Simulation summary

crystal & space group & method & unscreened plasma energy of free electrons [eV] & least unscreened plasma energy over polarisations [eV] & lowest plasmon [eV] & plasmonic quality −ε1/ε2 at 633 nm & sunlight absorbed by an opaque piece [%] & daylight through a 10 nm film [%] \\
\hline
EuMgPd intermetallic & Pnma & DFT (r2SCAN) & 3.52 & 3.00 & 9.91 & 0.51 & 38 & 35 \\